Computed values

Compound & Symmetry & Functional & Result \\
\hline
SbSc2 & P4/nmm & r²SCAN & D(E) averaged from about 0.4 eV below to about 0.4 eV above E_F 0.796 states/eV per atom \\
AgO4Se & C2/c & r²SCAN & avg. spin mag. moment per Ag (own + induced) 1 Bohr magnetons \\